Calculated properties

derived from HSE06, and from the Bethe-Salpeter equation (on r²SCAN's bands, from G0W0's gap), with any spin-orbit correction predicts that Rb$_{2}$ErCl$_{5}$ [No. 62] has an E$_{opt}$ (lowest bright exciton, with any SOC correction) of 7.13 eV.